Task: estimate the r2SCAN with hybrid band edges result for the a-Si₀.₉B₀.₁O₁.₉₅/GaN interface (remark: a learned potential made the glass).
Answer: valence band offset (barrier for holes from GaN into Si₀.₉B₀.₁O₁.₉₅) 2.81 eV